We ran r²SCAN on TaNbMoMn (F-43m, #216) and found that its sizes of spin moments (with spin-orbit coupling, Ta) is 0.27 μB, its sizes of spin moments (with spin-orbit coupling, Nb) is 0.32 μB, its sizes of spin moments (with spin-orbit coupling, Mo) is 0.17 μB, its sizes of spin moments (with spin-orbit coupling, Mn) is 1.36 μB and its net spin moment (with spin-orbit coupling) is 0.65 μB per formula unit. When conduction-band electrons in NaGeTaO<sub>5</sub> (C2/c, #15) is calculated with r²SCAN with spin–orbit coupling, the Seebeck coefficient at 300 K (doping 1e+18 per cm³) is -464 μV/K, the Seebeck coefficient at 300 K (doping 1e+19 per cm³) is -270 μV/K, the Seebeck coefficient at 300 K (doping 1e+20 per cm³) is -108 μV/K and the Seebeck coefficient at 300 K (doping 1e+21 per cm³) is -46 μV/K.